ThNi2B2C (space group I4/mmm) by r²SCAN -> superconducting energy gap 1.2 meV, relative width of the superconducting gap distribution 110 %, London penetration depth λ_L 50 nm, coherence length 48 nm, phonon-enhanced Sommerfeld coefficient 13 mJ/(K² mol of formula units), N(E_F) for both spins 0.54 per eV per atom